We ran r²SCAN+U on graftonite-type manganous phosphate and found that its spin splitting between the valence band edges is 0.24 eV and its spin splitting between the conduction band edges is 0.35 eV.

We ran r²SCAN on lithium trisilicate (Pbcm) and found that its electron effective mass for density of states calculations is 0.55 m_0, its effective conduction band density of states (300 K) is 1e+19 cm⁻³, its CB1–CB2 separation is 0.16 eV, its mh is 6.6 m_0, its m*_DOS,h is 15 m_0 and its NV (300 K) is 1.4e+21 cm⁻³.

We ran r²SCAN+rVV10 on MgSO4·11H2O (P-1) and found that its convex hull distance ΔE_hull is 2 meV per atom, its cohesive energy Ec is 3.78 eV per atom and its mass density is 1.57 g/cm³.

We ran r²SCAN on the barium lutetium fluoride BaLuF5 (C2/c) and found that its band gap Eg neglecting spin-orbit coupling (r2SCAN) is 7.71 eV.